First-principles data

Crystal, Space group, Method, Result
Zn3Sr2Ba2, No. 166, r2SCAN meta-GGA, conventional cell volume (hexagonal axes) 757.9 Å³; number of atoms in the cell 21
Ga2Au2Mg, No. 59, r²SCAN+rVV10, conventional cell volume (Z = 2) 181.3 Å³; volume per atom 18.13 Å³
Rb3Na(SeO3)2, P-3m1, r2SCAN meta-GGA, conventional cell volume (12 atoms) 232.1 Å³
Zr3O, R-3c, r2SCAN meta-GGA, "conventional cell volume (hexagonal axes, Z = 6) 431.8 Å³"
AlScN2, No. 166, SevenNet-l3i5 (machine-learned potential), "conventional cell volume (hexagonal axes, 24 atoms) 237.9 Å³"
GaNiRhMn, No. 216, DFT (PBEsol), conventional cell volume 202.2 Å³; number of formula units Z 4; volume per atom 12.64 Å³
Mn3NiCl8, No. 21, r²SCAN+U, conventional cell volume (Z = 2) 553.0 Å³
Al2Ga2Sb3Bi, No. 25, PET-MAD-S 1.6 (machine-learned potential), conventional cell volume (8 atoms) 239.6 Å³; volume per atom 29.95 Å³